DFT results

Crystal, Space group, Theory, Result
CaGeF6, R-3, r²SCAN, density of states effective mass for electrons 0.68 m_e; N_c at 300 K 1.4e+19 cm^-3; energy of the next conduction band above the lowest one 2.93 eV; effective mass of holes 39 m_e; density-of-states mass m_d* for holes 44 m_e; valence-band effective DOS at 300 K 7.4e+21 cm^-3
AcMoO4Br, C2/m, r²SCAN, density of states effective mass for electrons 2.3 m_e; N_c at 300 K 8.7e+19 cm^-3; energy of the next conduction band above the lowest one 0.14 eV; effective mass of holes 1.4 m_e; density-of-states mass m_d* for holes 9.1 m_e; valence-band effective DOS at 300 K 6.9e+20 cm^-3
LiCuFeO4, Imma, r²SCAN+U, density of states effective mass for electrons 7.5 m_e; N_c at 300 K 5.1e+20 cm^-3; energy difference from the first conduction band to the next with the same spin 0.00 eV; effective mass of holes 3.4 m_e; density-of-states mass m_d* for holes 6.2 m_e; valence-band effective DOS at 300 K 3.9e+20 cm^-3
C4H6O6, P21, r²SCAN+rVV10, density of states effective mass for electrons 21 m_e; N_c at 300 K 2.4e+21 cm^-3; energy of the next conduction band above the lowest one 0.00 eV; effective mass of holes 4.4 m_e; density-of-states mass m_d* for holes 5.8 m_e; valence-band effective DOS at 300 K 3.5e+20 cm^-3